DFT results

When glassy Si0.877N0.123:H (27 at.% H, 2.388 g/cm3) is calculated with r2SCAN+rVV10 (remark: a learned potential made the glass), the Young's modulus E is 107 GPa, the mean coordination number is 3.90, the mean bond length is 2.207 angstrom, the per-atom formation energy is 0.0721 eV/atom and the pressure is 6.0 GPa.

When glassy Si0.176C0.824:H (26 at.% H, 2.072 g/cm3) is calculated with r2SCAN+rVV10 (remark: a learned potential made the glass), the Young's modulus E is 147.344 GPa, the mean coordination number is 3.399, the mean bond length is 1.644 angstrom, the per-atom formation energy is 0.284 eV/atom and the pressure is 2.447 GPa.